Simulation summary

CaFeV(P2O7)2 (space group P1, triclinic) was studied in r²SCAN+U, where its electron mass (along a) equals 41 m_e.
Within r²SCAN, K2PaSbO6 (space group P4/mmm, tetragonal) is found to have an electron mass (in the ab plane) of 1.6 m_e and an electron mass (along c) of 0.81 m_e.
Within r²SCAN+rVV10, TaNSe (space group R-3m, rhombohedral) is found to have an electron mass (in the ab plane) of 1.3 m_e and an electron mass (along c) of 1.9 m_e.
Within r²SCAN+U, Na2MgMnO4 (space group P2/m) is found to have an electron mass (along b) of 1.0 m_e, an electron mass (at 2° from [101]) of 2.1 m_e and an electron mass (at 2° from [10−1]) of 14 m_e.
Within r²SCAN, K6PuO6 (space group R-3, rhombohedral) is found to have an electron mass (in the ab plane) of 48 m_e.
Within r²SCAN+rVV10, Ba6As2PCl3 (space group C2/m, monoclinic) is found to have an electron mass (at 2° from the normal to the ab plane) of 0.45 m_e and an electron mass (across that direction) of 0.48 m_e.
RbMg4Sb3 (space group P4/mmm, tetragonal) was studied in r²SCAN+rVV10, where its electron mass (in the ab plane) equals 0.33 m_e and its electron mass (along c) equals 0.59 m_e.
Within r²SCAN+U, RbUGeO5 (space group C2/c, monoclinic) is found to have an electron mass (along b) of 2.2 m_e, an electron mass (at 14° from a) of 3.5 m_e and an electron mass (at 14° from the normal to the ab plane) of 8.0 m_e.
Within r²SCAN+rVV10, C14H18Br2N2Pd (space group P-1, triclinic) is found to have an electron mass (along [111]) of 7.2 m_e and an electron mass (at 14° from [1−1−1]) of 15 m_e.
Within r²SCAN+U, manganese metasilicate (space group Pbcn, orthorhombic) is found to have an electron mass (along c) of 0.45 m_e, an electron mass (along b) of 0.47 m_e and an electron mass (along a) of 0.47 m_e.
BiZnInF6 (space group P312, trigonal) was studied in r²SCAN, where its electron mass (in the ab plane) equals 5.0 m_e and its electron mass (along c) equals 1.6 m_e.
Within r²SCAN+U, Mn2O(PO4) (space group P-1, triclinic) is found to have an electron mass (at 3° from [1−10]) of 2.0 m_e, an electron mass (at 11° from [111]) of 7.3 m_e and an electron mass (at 16° from [11−1]) of 28 m_e.
SrAuF6 (space group P-1, triclinic) was studied in r²SCAN, where its electron mass (at 6° from [011]) equals 16 m_e, its electron mass (at 11° from [01−1]) equals 36 m_e and its electron mass (at 6° from the normal to the bc plane) equals 39 m_e.
Within r²SCAN+rVV10, C12H14FeN2O2S2 (space group P-1, triclinic) is found to have an electron mass (at 7° from b) of 5.4 m_e and an electron mass (at 5° from the normal to the bc plane) of 7.2 m_e.
Within r²SCAN, CaBiVO5 (space group P21/c, monoclinic) is found to have an electron mass (along b) of 4.4 m_e, an electron mass (at 2° from c) of 8.6 m_e and an electron mass (at 2° from the normal to the bc plane) of 19 m_e.
Within r²SCAN+rVV10, CuS2O5 (space group C2/c, monoclinic) is found to have an electron mass (at 6° from the normal to the ab plane) of 7.1 m_e, an electron mass (at 6° from a) of 16 m_e and an electron mass (along b) of 19 m_e.